Computed values

MACE-MPA-0 (machine-learned potential) run on Ta₂WCu in P4/mmm (remark: without LO-TO splitting) finished: top optical phonon = 164 cm⁻¹
DFT-r2SCAN run on Tm₅Pd₂Sb in I4/mcm, point defect Hᵢ (remark: 4f moments left out) finished: binding energy of one added H atom = 1.06 eV, volume that one added H atom takes up = 1.3 Å³, change of the cell's net moment with one H atom added = 0.00 μB
r2SCAN+D4 run on HgAs2 in P-3m1 finished: computed least direct gap = 1.21 eV
WC run on antifluorite sodium telluride, -1.6% biaxial strain in the (001) plane finished: mean electron mass = 0.22 electron masses
DFT (LDA) run on tin arsenide in I4mm finished: density of states within about 0.2 eV of the Fermi level = 0.255 states/eV per atom, mean Fermi velocity = 13.78 10⁵ m/s
revPBE run on RhAl₃ in Pm3̄m finished: density of states within about 0.2 eV of the Fermi level = 0.310 states/eV per atom
DFT-r2SCAN run on CsBiBr₂F₂ in P4/mmm finished: volume = 32.9 Å³ per atom
DFT-r2SCAN run on YbHCl in P4/nmm finished: shear modulus = 31.7 GPa, Young's modulus = 78 GPa